compound  space group  functional  remark  magnetic moment per formula unit [μB]
CoPd  Fd-3m  PW91  another spin order may be lower  2.14
Co3Pt2Al  P4/mmm  rev-vdW-DF2  another spin order may be lower  4.24